Simulation summary

Compound & Space group & System & Theory & Remark & Seebeck coefficient at 600 K and a carrier concentration of 1e+18 cm⁻³ [μV K⁻¹] & Seebeck coefficient at 600 K and a carrier concentration of 1e+19 cm⁻³ [μV K⁻¹] & Seebeck coefficient at 600 K and a carrier concentration of 1e+20 cm⁻³ [μV K⁻¹] & Seebeck coefficient at 600 K and a carrier concentration of 1e+21 cm⁻³ [μV K⁻¹] \\
\hline
rhombohedral Mg$_2$ZrSnO$_6$ & R3 & p-type carriers & HSE06 + SOC & - & 881 & 682 & 484 & 286 \\
tetragonal MgAs$_4$ & P4$_1$2$_1$2 & CB electrons & r2SCAN + SOC & The undoped crystal's own electrons and holes change the coefficient by 10 μV/K or more up to 10¹⁸ per cm³ at 900 K, and the second set's often at heavier doping and lower temperature too. Those values hang on the gap, and on giving electrons and holes the same relaxation time. r2SCAN usually makes a gap too narrow. HSE06 gives these bands a gap of 1.45 eV & -664 & -466 & -270 & -103 \\